hexagonal CsFeI<sub>3</sub> (cesium iron iodide) (space group P6<sub>3</sub>/mmc), no spin by HISS (remark: doubtful: it includes the strain energy of another functional's geometry) -> energy difference E − E(FM start) 1986 meV per Fe atom